Computed values

Calculations on potassium hexafluororuthenate(V) in R-3m, No. 166 with GGA-PBEsol (remark: other calculations of this phase find no net moment) yield a magnetic moment of 3.00 μB/formula unit. Calculations on Ba4ScNb3O12 in Im-3m, No. 229 with r²SCAN yield a magnetic moment of 0.61 μB/formula unit. With GGA-PBE, we obtain for LaScIr in P4/nmm, No. 129 a magnetic moment of 0.00 μB/formula unit. With r2SCAN+U+rVV10, we obtain for molybdenum hexafluoride in Pnma, No. 62 a magnetic moment of 0.00 μB/formula unit.